Calculated properties

1. monoclinic barium orthotitanate, XPS Ba 3d5/2 signal: HSE06 binding energy relative to the valence band maximum 773.20 eV
2. Ru2SeS3 in P21, S 2p core level, reference: 2H-TaS2, in space group 194: r²SCAN binding energy relative to the valence band maximum 162.09 eV, core-level ΔE_b 1.28 eV, initial-state CLS 1.27 eV, relaxation contribution to the binding energy shift 0.01 eV